DFT results

compound	space group	case	functional	remark	result
kesterite-type Cu$_2$ZnSnS$_4$	-	temperature: 300, grain: 20, mass of: S, mass: 27.0	Boltzmann equation in r²SCAN, with S's mass set to 27	-	κ$_l$,avg (300 K, BTE, r2SCAN, mass of one element modified) 9.49 W/(m K); maximum directional κ$_L$ at room temperature from the r2SCAN phonon Boltzmann transport equation with one element's mass modified 9.56 W/(m K); κ$_{lat}$ along the lowest-conductivity axis (T = 300 K, BTE, r²SCAN, mass of one atomic species changed) 9.45 W/(m K); κ$_L$,max/κ$_L$,min at room temperature (r²SCAN, BTE, mass of one element modified) 1.01; mean phonon thermal conductivity of the isotopically pure crystal at room temperature from the Boltzmann transport equation in r2SCAN, with the mass of one element altered 9.61 W/(m K); mean relative phonon linewidth at room temperature (BTE, r2SCAN, one element's mass changed) 1.50 %
Sn2PbSi	I-42d	-2% uniaxial strain along [110]	GGA-PBEsol	-	theoretical E$_{gap}$ 0.00 eV
BaZnV2O7 (barium zinc pyrovanadate)	P2_1/c, No. 14	300 K	r²SCAN	-	phononic part of the thermal conductivity 0.87 W/(m K); isotopically pure lattice thermal conductivity 0.88 W/(m K); lattice thermal conductivity κ$_L$ for 100 nm grains 0.84 W/(m K); thermal diffusivity of the lattice 0.40 mm²/s; isochoric volumetric heat capacity 2.19 MJ/(m³ K); heat-capacity-weighted relative anharmonic linewidth (% of phonon frequency) 6.0
Bi$_6$TeO$_{12}$	R-3	T = 300 K	r²SCAN+rVV10	-	cubic anharmonicity of the forces at classical thermal amplitudes as a percentage of the harmonic term 16; four-phonon scattering as a percentage of all scattering of heat-carrying phonons 10; off-diagonal contribution to lattice thermal conductivity in percent 16
trigonal PtSe$_2$(0001) grown on cubic PbSe(100)	-	-	r²SCAN+rVV10	this method failed a lab check: work of separation	interface separation energy 0.416 J/m^2
barium ruthenium oxide BaRuO$_4$	I4$_1$/a	-	r²SCAN with the gap of HSE06, with independent particles	-	k (film, λ = 248 nm) 0.97; real part of the film's complex refractive index at 248 nm 2.23
bismuth antimonide BiSb	Imm2	-	r²SCAN+rVV10	-	main component V$_{zz}$ of the EFG tensor at Bi 9.80 ×10²¹ V/m²; Bi-site field-gradient asymmetry parameter 0.61; Bi quadrupolar coupling magnitude 100 MHz; highest Bi NQR frequency 16.2 MHz; main component V$_{zz}$ of the EFG tensor at Sb 5.02 ×10²¹ V/m²; Sb-site field-gradient asymmetry parameter 0.30
Sr2MgAlIn2	Cm	+0.75% uniaxial strain along [010]	GGA-PBEsol	-	mean atomic volume 28.1 Å^3/atom
barium gold zinc phosphide BaAuZn$_2$P	I4mm	-	r²SCAN	-	d$_{NN}$(Au–Zn) 2.59 angstrom; d$_{NN}$(Zn–P) 2.67 angstrom; d$_{NN}$(Ba–P) 3.30 angstrom
Ti-Cu-Au compound Ti$_3$CuAu$_2$	Pmma	-	r²SCAN	-	bulk modulus B 141 GPa
HfSnGe$_2$O$_8$	Imm2	-	SG4	-	electron effective mass 0.27 m_0
potassium ruthenium oxide K$_3$RuO$_3$	Cmcm	-	r²SCAN	-	density of states effective mass for electrons 16 m_0; effective DOS N$_c$ (T = 300 K) 1.7e+21 per cm³; energy distance to the next-lowest conduction band with the same spin orientation 0.15 eV; effective mass of holes 18 m_0; hole density-of-states effective mass 12 m_0; N$_v$ at room temperature 1.1e+21 per cm³
tantalum nickel silicide TaNiSi	P-62m	-	r²SCAN+rVV10+SOC	-	average DOS within approximately ±0.2 eV of the Fermi level 0.707 states/eV per atom
AgCuCdSiTe4	I-4	-	r²SCAN	-	RMS displacement per Cartesian direction of Si atoms at 0 K 5.1 pm; RMS displacement per Cartesian direction of Si atoms at room temperature 10.6 pm; RMS displacement per Cartesian direction of Cu atoms at 0 K 5.3 pm; RMS displacement per Cartesian direction of Cu atoms at room temperature 14.3 pm; RMS displacement per Cartesian direction of Ag atoms at 0 K 5.2 pm; RMS displacement per Cartesian direction of Ag atoms at room temperature 16.5 pm
cubic Si(110) grown on orthorhombic ZrGeTe$_4$(010)	-	-	r²SCAN+rVV10	-	interface separation energy 0.75 J/m^2; closest atomic contact across the interface 2.67 angstrom; interface dipole potential 0.73 eV
V$_3$O$_2$(BO$_3$)	P2$_1$2$_1$2	-	r²SCAN+U	-	V 3d orbital occupancy per atom 3.4; occupied V 3d band center relative to the valence band maximum -1.82 eV; B 2p orbital occupancy per atom 1.0; occupied B 2p band center relative to the valence band maximum -7.71 eV; O 2p orbital occupancy per atom 5.0; occupied O 2p band center relative to the valence band maximum -5.77 eV
tarbuttite (Zn$_2$(PO$_4$)(OH))	-	holes in the valence band	HSE06 + spin-orbit coupling	-	max. power factor/τ (T = 300 K) 15 ×10¹⁰ W/(m K² s); max. power factor/τ (T = 600 K) 22 ×10¹⁰ W/(m K² s); max. power factor/τ (T = 900 K) 24 ×10¹⁰ W/(m K² s)
Zr-Cr-Fe compound Zr$_2$CrFe$_3$	R-3m	-	HSE	not the ground state; doubtful	lowest optical-branch frequency at the BZ center (negative for an imaginary mode) 124.6 cm-1
Ni3V2O8	Cmce	-	PBE+U	-	formation energy -1.88 eV/atom
barium scandium oxide Ba$_2$Sc$_2$O$_5$	Pbam	-	PBEsol, with the gap widened to HSE06's	-	electronic dielectric constant with a scissor shift to the HSE06 band gap 3.9; static relative permittivity ε$_r$ with the bandgap opened to match HSE06 20.3
Ni4IrPd	P4/mmm	-	r²SCAN + spin-orbit coupling	-	magnetocrystalline anisotropy energy per unit volume -3.66 MJ/m³; magnetocrystalline anisotropy (MCA) -0.33 meV per magnetic atom; spin magnetisation 0.61 T
BaZnSb2	Pnma	-	r²SCAN+rVV10	-	Ba 5p orbital occupancy per atom 6.0; normalized first moment of the occupied Ba 5p projected density of states about E$_F$ -13.65 eV; Zn 3d orbital occupancy per atom 10; normalized first moment of the occupied Zn 3d projected density of states about E$_F$ -7.66 eV; Sb 5s orbital occupancy per atom 1.8; normalized first moment of the occupied Sb 5s projected density of states about E$_F$ -9.06 eV
indium aluminum oxide InAlO$_3$	Cmc2$_1$	-	r²SCAN+D3(BJ)	-	mean atomic volume 12.1 Å^3/atom
Y3MnGa3Ge2	P-62m	-	r²SCAN	-	stiffness coefficient c$_{11}$ 132 GPa; stiffness coefficient c$_{12}$ 50.4 GPa; stiffness coefficient c$_{13}$ 56.1 GPa; stiffness coefficient c$_{33}$ 165 GPa; stiffness coefficient c$_{44}$ 75.3 GPa